Task: estimate the HSE result for triclinic strontium tantalum oxynitride (No. 2).
Answer: unit-cell volume 143.4 Å³ and number of formula units Z 2

Q: What does r²SCAN+U give for monoclinic BaCa$_2$F$_8$V (No. 10)?
A: The unit-cell volume is 174.8 Å³, the number of formula units Z is 1 and the volume per atom is 14.57 Å³.

Task: estimate the r²SCAN+rVV10 result for pyrite-type iridium diselenide.
Answer: unit-cell volume 219.4 Å³, number of atoms in the cell 12 and volume per atom 18.28 Å³

Task: estimate the r²SCAN result for hexagonal CeCuPb (No. 194) (remark: doubtful: it relaxed to a cell whose proportions differ from the given one's by over 8%).
Answer: unit-cell volume 151.1 Å³, number of formula units Z 2 and volume per atom 25.19 Å³